First-principles data

| crystal | space group | functional | result |
|---|---|---|---|
| scheelite scandium vanadate | - | r²SCAN+D3(BJ) | direction-averaged optical dielectric constant 5.550; orientationally averaged refractive index in the long-wavelength limit 2.356; birefringence Δn (n_e − n_o) -0.162 |
| Pt-Al compound Pt₂Al₃ | P-3m1 | r²SCAN+rVV10 | bulk elastic modulus 173 GPa |